Computed values

a learned potential, harmonic, on a structure that the potential relaxed and DFT didn't gives Ba2 O6 Pb1 Zr1 in P4/nbm a lowest optical phonon at Γ (negative if imaginary) by a learned potential of 42 cm⁻¹, a highest phonon at Γ without the LO shift by a learned potential of 803 cm⁻¹, a lowest phonon among the waves that double the cell (negative if imaginary) by a learned potential of 27 cm⁻¹, a most imaginary phonon (negative, or 0 if there is none) by a learned potential of 0 cm⁻¹, a top of the phonon spectrum by a learned potential of 803 cm⁻¹ and a mean phonon frequency by a learned potential of 273 cm⁻¹.
PBEsol predicts that LiCu2 in R-3m has a resistivity at 300 K of 4.7 μΩ cm.
r2SCAN+rVV10 gives Cs2 I6 Pd1 in I4/mmm an energy of formation of -0.92 eV per atom.
HSE06 gives PaOF3 in R-3c a band gap by HSE06 of 5.03 eV.
PBEsol gives As1 C1 Hf1 Zr1 in P4/mmm a volume of 16.1 Å³ per atom.
r²SCAN gives Mg1 Na2 Sn1 Te4 in I-42m an electronic permittivity of 7.45.
r²SCAN predicts that HfTi2C2N in P-3m1 has a volume of 10.7 Å³ per atom.
r²SCAN predicts that Ge1 Li2 Rh1 in Fm-3m has a highest vibration at Γ, without the longitudinal shift of 473 cm⁻¹, a lowest optical vibration of 81 cm⁻¹ and a root-mean-square frequency of the vibrations of 330 cm⁻¹.